Computed values

1. Cu3AsSe4 (P-43m): DFT-LDA cell volume per atom 20.5 Å³/atom
2. GaNb4C3 (P6_3/mmc): r2SCAN meta-GGA cell volume per atom 12.9 Å³/atom